Ba5Mn2Te2F10 [R-3m] was studied in r²SCAN with spin-orbit coupling, self-consistent, where its MAE per unit volume K in r2SCAN with self-consistent spin-orbit coupling equals -0.46 MJ/m³ and its magnetocrystalline anisotropy energy per magnetic site in r2SCAN with self-consistent spin-orbit coupling equals -0.623 meV.

TiWB2O8 [I-4] was studied in r²SCAN, where its average volume per atom equals 7.8 Å3/atom.

T2-MgAl2C2 was studied in PBE+D3, where its calculated bandgap equals 1.76 eV.

orthorhombic Cu2ZnAl [Pnma, orthorhombic] was studied in a learned potential, at 300 K with vibrations, on a structure that the potential relaxed and DFT didn't, where its V(300 K) from an ML potential including phonons equals 13.16 Å3/atom.